Computed values

crystal & symmetry & theory & result \\
\hline
magnesium zinc oxide MgZn2O3 & I4/mmm & r²SCAN & cell volume V (Z = 2) 115.1 Å³ \\
indium aluminum phosphide In2AlP3 & Imm2 & GGA-PBEsol & cell volume V (12 atoms) 283.0 Å³ \\
inverse spinel MgIn2S4 & Imma & r²SCAN & cell volume V 623.0 Å³; number of atoms in the cell 28; volume per atom 22.25 Å³ \\
tin germanide SnGe & P6_3/mmc & PET-OMat-S (machine-learned potential) & cell volume V 101.5 Å³; number of formula units Z 2 \\
In2GaAsSb2 & Imm2 & r²SCAN & cell volume V 368.8 Å³; number of formula units Z 2 \\
lithium iridium selenide LiIrSe2 & P3m1 & r²SCAN & cell volume V (4 atoms) 79.92 Å³ \\
In2GaAl2Sb5 & R3m & PET-MAD-S 1.6 (machine-learned potential) & cell volume V (hexagonal axes, 30 atoms) 945.9 Å³ \\
Pb3NiTe4 & R3m & LDA & cell volume V (hexagonal axes) 697.9 Å³; number of atoms in the cell 24 \\
rhodium platinum boride RhPt4B3 & Cc & r²SCAN & cell volume V 398.4 Å³; number of formula units Z 4 \\
PoO2 & Fm-3m & r²SCAN & cell volume V 162.1 Å³; number of formula units Z 4 \\
rubidium potassium palladium oxide Rb3KPd2O4 & Pmm2 & r²SCAN & cell volume V 174.7 Å³; number of atoms in the cell 10 \\
zirconium oxide Zr3O2 & Amm2 & r²SCAN & cell volume V (10 atoms) 151.4 Å³ \\
intermetallic CoPt2Zn & P4/mmm & r²SCAN & cell volume V 55.16 Å³; number of formula units Z 1 \\
silver beryllium tin sulfide Ag2Be2SnS5 & P2/m & r²SCAN+rVV10 & cell volume V (Z = 1) 180.8 Å³ \\
Heusler Ni2MnSn & Fm-3m & r²SCAN & cell volume V 218.4 Å³; number of atoms in the cell 16 \\
intermetallic Au5Cu4 & I4/mmm & r²SCAN+rVV10+SOC & cell volume V 263.3 Å³; number of atoms in the cell 18 \\
lanthanum iron germanide LaFe2Ge2 & I4/mmm & GGA-PBEsol & cell volume V 166.6 Å³; number of atoms in the cell 10 \\
sodium aluminum molybdenum oxide NaAlMoO5 & C2/c & GGA-PBE & cell volume V (32 atoms) 414.7 Å³; volume per atom 12.96 Å³ \\
Mg30CoAlO32 & P4/mmm & r²SCAN+U & cell volume V 593.3 Å³; number of formula units Z 1 \\
indium zirconium tantalum oxide InZrTaO6 & P-31c & r²SCAN & cell volume V (18 atoms) 223.6 Å³; volume per atom 12.42 Å³ \\
intermetallic MgY2Rh2 & Immm & HSE06 & cell volume V 207.1 Å³; number of atoms in the cell 10 \\
Ba2Ge5Si3O18 & P-6 & r²SCAN & cell volume V 378.6 Å³; number of formula units Z 1 \\
AgHfSi2O7 & C2 & r²SCAN & cell volume V (22 atoms) 268.8 Å³ \\
magnesium molybdenum oxide Mg3MoO6 & R3 & BEEF-vdW & cell volume V (hexagonal axes, Z = 3) 327.6 Å³; volume per atom 10.92 Å³ \\
Hf3Ge3N8 & Imm2 & GGA-PBE & cell volume V 342.5 Å³; number of formula units Z 2; volume per atom 12.23 Å³ \\
copper mercury titanium telluride Cu2HgTiTe4 & I-42m & AM05 & cell volume V 462.1 Å³; number of atoms in the cell 16 \\
BaPt2Al2 & P4/nmm & MACE-MPA-0 (machine-learned potential) & cell volume V 215.3 Å³; number of formula units Z 2; volume per atom 21.53 Å³ \\
intermetallic Au4Ag3Sn2 & C2/m & MACE-MPA-0 (machine-learned potential) & cell volume V (Z = 2) 349.1 Å³ \\
MgS & P63mc & GGA-PBEsol & cell volume V 360.6 Å³; number of formula units Z 8 \\
copper scandium oxide Cu3ScO6 & Ia-3 & r²SCAN+U & cell volume V 974.4 Å³; number of formula units Z 8 \\
NiScTe & Pnma & r²SCAN & cell volume V (12 atoms) 216.1 Å³ \\
silver indium telluride AgInTe2 & P-4m2 & GGA-PBE & cell volume V (4 atoms) 140.5 Å³ \\